Computed values

compound; space group; functional; remark; result
barium manganese aluminum telluride (Ba2MnAlTe5); Cmc21; r2SCAN+rVV10; -; unit cell volume (36 atoms) 1229 Å³
dysprosium nickel silicide (Dy4Ni9Si5); R-3m; PBE; -; "unit cell volume (hexagonal axes, Z = 3) 780.8 Å³; volume per atom 14.46 Å³"
ordered Pt2Ge0.5Si0.5; P-6m2; PET-OMat-S (machine-learned potential); -; "unit cell volume 93.57 Å³; number of atoms in the cell 6"
Hf-Pt-Cu compound HfPtCu4; F-43m; SOGGA11; -; unit cell volume (24 atoms) 341.3 Å³
Ni-Pd-Au-In compound NiPd3Au3In2; Cm; HSE06; -; unit cell volume (18 atoms) 295.3 Å³
W2MoSi6; C2/m; SevenNet-l3i5 (machine-learned potential); -; "unit cell volume 246.2 Å³; number of atoms in the cell 18"
zirconium niobium carbide (ZrNb2C2); Immm; r²SCAN; -; "unit cell volume 141.6 Å³; number of atoms in the cell 10; volume per atom 14.16 Å³"
BaMn2SbAs; I4mm; HSE06; "not the ground state; doubtful: it relaxed to a cell whose proportions differ from the given one's by over 8%"; unit cell volume (10 atoms) 273.5 Å³
iron neptunium iodide (FeNpI6); P-31m; r2SCAN+U+rVV10; -; "unit cell volume 317.2 Å³; number of formula units Z 1"
rhenium nitride (Re2N); P63/mmc; PBE; -; "unit cell volume 69.79 Å³; number of atoms in the cell 6; volume per atom 11.63 Å³"
lanthanum thorium nitride (La2ThN3); I4/mmm; PBE; -; "unit cell volume 217.9 Å³; number of formula units Z 2; volume per atom 18.16 Å³"
Ag-Hg compound Ag2Hg; P6/mmm; PBE; -; "unit cell volume 58.87 Å³; number of atoms in the cell 3"